{"compound": "Si0.66Al0.17B0.17OxNy glass (N/(N+O) = 0.54)", "method": "r²SCAN+rVV10", "remark": "a learned potential made the glass", "vibrational entropy at 300 K [k_B per atom]": 1.37, "zero-point energy [meV/atom]": 111}
{"compound": "glassy Ti0.62Hf0.24Lu0.14Ox", "method": "r²SCAN+rVV10", "remark": "a learned potential made the glass", "vibrational entropy at 300 K [k_B per atom]": 2.21, "zero-point energy [meV/atom]": 71.5}
{"compound": "glassy Hf0.94Nb0.06Ox", "method": "r²SCAN+rVV10", "remark": "a learned potential made the glass", "vibrational entropy at 300 K [k_B per atom]": 2.42, "zero-point energy [meV/atom]": 68.1}
{"compound": "amorphous Zr37La36Hf27 oxynitride with 30% N", "method": "r²SCAN+rVV10", "remark": "a learned potential made the glass", "vibrational entropy at 300 K [k_B per atom]": 2.69, "zero-point energy [meV/atom]": 60.8}
{"compound": "amorphous Ca70Zr20Mg5P5", "method": "r²SCAN", "remark": "a learned potential made the glass; the alloy has partly unmixed", "vibrational entropy at 300 K [k_B per atom]": 4.91, "zero-point energy [meV/atom]": 23.6}
{"compound": "amorphous La40Ti32Ta28 oxide", "method": "r²SCAN+rVV10", "remark": "a learned potential made the glass", "vibrational entropy at 300 K [k_B per atom]": 2.57, "zero-point energy [meV/atom]": 65.8}
{"compound": "glassy Al0.65Hf0.19Ti0.16Ox", "method": "r²SCAN+rVV10", "remark": "a learned potential made the glass", "vibrational entropy at 300 K [k_B per atom]": 1.82, "zero-point energy [meV/atom]": 83.7}
{"compound": "a-Si49C40H11 (at.%, ρ = 2.428 g/cm³)", "method": "r²SCAN+rVV10", "remark": "a learned potential made the glass", "vibrational entropy at 300 K [k_B per atom]": 1.31, "zero-point energy [meV/atom]": 109}